Computed values

| Compound | Space group | Case | Method | Result |
|---|---|---|---|---|
| Ba6ZrO8 | Fm-3m | temperature: 300 | Boltzmann equation in the hybrid HSE06 | mean phonon thermal conductivity at 300 K from Boltzmann transport with the HSE06 hybrid functional 1.67 W/(m·K); lattice contribution to the thermal conductivity at 300 K, minimized over direction (Boltzmann equation, HSE06 hybrid functional) 1.67 W/(m·K); ratio of κ_L along the most conductive direction to that along the least conductive at 300 K (Boltzmann transport, HSE06) 1.00; mean ratio of phonon linewidth to phonon frequency at 300 K from the Boltzmann equation with HSE06 force constants 6.70 %; relative coherence contribution to the lattice thermal conductivity at 300 K (BTE, HSE06) 24.00 % |
| chalcopyrite ZnGeN2 | - | temperature: 300, grain: 20 | Boltzmann equation in the hybrid HSE06 | mean phonon thermal conductivity at 300 K from Boltzmann transport with the HSE06 hybrid functional 65.38 W/(m·K); lattice contribution to the thermal conductivity at 300 K, minimized over direction (Boltzmann equation, HSE06 hybrid functional) 62.82 W/(m·K); ratio of κ_L along the most conductive direction to that along the least conductive at 300 K (Boltzmann transport, HSE06) 1.12; mean ratio of phonon linewidth to phonon frequency at 300 K from the Boltzmann equation with HSE06 force constants 0.64 %; relative coherence contribution to the lattice thermal conductivity at 300 K (BTE, HSE06) 0.46 %; HSE06 mean lattice thermal conductivity κ_lat at 300 K including boundary scattering in 20 nm grains 8.5 W/(m·K) |